## Zr2Ir (No. 140)
r2SCAN results
volume of the conventional unit cell (Z = 4): 244.4 Å³
volume per atom: 20.37 Å³

## Pd (No. 63)
EAM (force field) results
volume of the conventional unit cell (8 atoms): 118.2 Å³
volume per atom: 14.78 Å³

## CsBaSb (No. 189)
r2SCAN+rVV10 results
volume of the conventional unit cell: 417.5 Å³
number of atoms in the cell: 9

## Fr2Cu3CoF12 (No. 12)
r2SCAN+U results
volume of the conventional unit cell: 547.6 Å³
number of atoms in the cell: 36

## K2LiLuF6 (No. 225)
r2SCAN+rVV10 results
volume of the conventional unit cell: 560.8 Å³
number of atoms in the cell: 40
volume per atom: 14.02 Å³

## ZnGeAsP (Cc)
r2SCAN results
volume of the conventional unit cell: 338.6 Å³
number of atoms in the cell: 16
volume per atom: 21.16 Å³

## Co2RuO4 (No. 74)
PET-OMat-S (machine-learned potential) results
volume of the conventional unit cell (28 atoms): 289.9 Å³

## Ni5Ge (No. 67)
r2SCAN results
volume of the conventional unit cell (24 atoms): 261.1 Å³